First-principles data

crystal & symmetry & functional & remark & result \\
\hline
V4Pd4AgAu3 & C2, monoclinic & r2SCAN & doubtful & cell volume V 368.9 Å³; number of atoms in the cell 24; volume per atom 15.37 Å³ \\
Nb4Mo3Ir & Pmmm, orthorhombic & PET-OMAD-S (machine-learned potential) & - & unit cell volume 129.3 Å³; number of atoms in the cell 8 \\
RbK2Tl3I6 & C2/m, monoclinic & r2SCAN+rVV10 & - & conventional cell volume (24 atoms) 1047 Å³ \\
Sn2Si3 & Cm & PBEsol & - & volume of the conventional unit cell 500.9 Å³; number of formula units Z 4 \\
TaWS2Se2 & Pm, monoclinic & r2SCAN+D3(BJ) & - & conventional cell volume (12 atoms) 240.3 Å³ \\
MgCuZn & Imma & r2SCAN & - & cell volume (12 atoms) 178.2 Å³ \\
Rh3Cu & P-6m2 & PBE & - & unit cell volume (4 atoms) 55.27 Å³ \\
natisite-type lithium titanium silicate & - & r2SCAN & - & unit-cell volume (18 atoms) 181.4 Å³ \\
thorium dioxide & P63/mmc, hexagonal & HSE06+D3 & - & volume of the unit cell (Z = 2) 85.14 Å³ \\
TiRu2Ni & P4/mmm & LDA & - & conventional cell volume (4 atoms) 50.40 Å³ \\
rock-salt TiC & Fm-3m & r2SCAN & - & cell volume (Z = 4) 81.04 Å³ \\
Co2Ni2PtAl5 & P2/m, monoclinic & SevenNet-l3i5 (machine-learned potential) & - & cell volume V 124.6 Å³; number of atoms in the cell 10; volume per atom 12.46 Å³ \\
Ti2Mn4Ge3C3 & C2/c, monoclinic & r2SCAN & - & cell volume 588.0 Å³; number of atoms in the cell 48 \\
BaAlGaO3Br2 & P-62c & SevenNet-0 (machine-learned potential) & - & unit cell volume (Z = 2) 327.7 Å³ \\
SrCaBeP2 & Cmc21, orthorhombic & PET-MAD-S 1.6 (machine-learned potential) & - & unit cell volume 436.4 Å³; number of formula units Z 4; volume per atom 21.82 Å³ \\
CdZn3Se2Te2 & P3m1, trigonal & r2SCAN+D3(BJ)-ATM & - & unit-cell volume 214.1 Å³; number of formula units Z 1; volume per atom 26.76 Å³ \\
TlUF6 & R-3, rhombohedral & HSE06 & - & unit cell volume (hexagonal axes) 468.9 Å³; number of formula units Z 3; volume per atom 19.54 Å³ \\
Ti5C2N3 & R-3m, rhombohedral & LDA & - & cell volume (hexagonal axes) 279.0 Å³; number of formula units Z 3; volume per atom 9.301 Å³ \\
nickel sulfate & Pmn21, orthorhombic & r2SCAN+U & - & volume of the conventional unit cell (12 atoms) 125.5 Å³ \\
ordered ScSe0.2S0.8 & Immm, orthorhombic & PBEsol & - & unit-cell volume (20 atoms) 351.2 Å³ \\
RhCu2Al4 & C2/m & HSE06 & - & unit cell volume (14 atoms) 196.8 Å³; volume per atom 14.06 Å³ \\
MgCoGa2 & P21/c, monoclinic & r2SCAN & - & cell volume V 237.9 Å³; number of atoms in the cell 16 \\
AsAt3 & R-3, rhombohedral & r2SCAN+D3(BJ) & - & cell volume (hexagonal axes) 962.4 Å³; number of formula units Z 6 \\
In5GaAsSb5 & Cm, monoclinic & PET-OMat-S (machine-learned potential) & - & cell volume V 821.1 Å³; number of formula units Z 2 \\
BaMn2Sb2 & I4/mmm, tetragonal & MACE-MPA-0 (machine-learned potential) & not the ground state & volume of the unit cell (Z = 2) 261.7 Å³; volume per atom 26.17 Å³ \\
C6H18Br2N2Pd & C2/m & rVV10 & - & cell volume 588.9 Å³; number of formula units Z 2; volume per atom 10.15 Å³ \\
TiS2O6 & P-3m1 & rev-vdW-DF2 & - & cell volume V (Z = 1) 123.2 Å³ \\
Hg2ZnTe3 & Cc & r2SCAN+rVV10 & - & unit cell volume 775.2 Å³; number of formula units Z 4 \\
TmAu2 & I4/mmm, tetragonal & r2SCAN & - & volume of the conventional unit cell 120.0 Å³; number of formula units Z 2 \\
Cu4Ga3AlTe8 & P-4, tetragonal & r2SCAN+rVV10 & - & volume of the conventional unit cell 431.0 Å³; number of formula units Z 1 \\
LiMgPSe4 & I-4, tetragonal & r2SCAN+rVV10 & - & unit-cell volume (14 atoms) 362.9 Å³; volume per atom 25.92 Å³ \\
BeScAlSe4 & I-4, tetragonal & PBEsol & - & volume of the conventional unit cell 335.6 Å³; number of atoms in the cell 14 \\